| Compound | Symmetry | Functional | Net moment [μB/formula unit] |
|---|---|---|---|
| Mn2CoPO7 | Cm | r2SCAN meta-GGA | 0.00 |